Q: What does r²SCAN give for amorphous SiO2/largely crystalline HfO2 with an oxide layer of Ga, at 10.9×10¹⁴ cations/cm² (remark: a learned potential made the glass; this method failed its lab check)?
A: The V_t shift is 0.132 V, the increase in total thickness (Δd) is 3.074 Å and the energy per cation with respect to the bulk crystalline oxide is 0.327 eV.

Task: estimate the r²SCAN result for amorphous SiO₂/predominantly crystalline HfO₂ with an oxide layer of 50% carbon and 50% dysprosium (remark: a learned potential made the glass).
Answer: V_t shift -0.302 V, increase in total thickness (Δd) 3.135 Å and energy per cation with respect to the bulk crystalline oxide -0.067 eV

Task: estimate the r²SCAN result for a-SiO₂/(V,Ga)O_x/a-HfO₂ (V:Ga = 75:25 in the interlayer) (remark: a learned potential made the glass).
Answer: V_t shift -0.166 V, increase in total thickness (Δd) 3.27 Å and energy per cation with respect to the bulk crystalline oxide -0.045 eV

Q: What does r²SCAN give for amorphous SiO2/largely crystalline HfO2 with an oxide layer of 75% Ta and 25% Ca (remark: a learned potential made the glass)?
A: The V_t shift is -0.268 V, the increase in total thickness (Δd) is 3.000 Å and the energy per cation with respect to the bulk crystalline oxide is -0.116 eV.